glassy Ta0.64Si0.36O2.32 | r²SCAN+rVV10 (remark: a learned potential made the glass) | harmonic lattice specific heat CV at 500 K: 0.429 J/(g K) | harmonic lattice specific heat CV at 600 K: 0.449 J/(g K)
glassy Zn0.51Ge0.3W0.19O1.68 | r²SCAN+rVV10 (remark: a learned potential made the glass) | harmonic lattice specific heat CV at 500 K: 0.503 J/(g K) | harmonic lattice specific heat CV at 600 K: 0.521 J/(g K)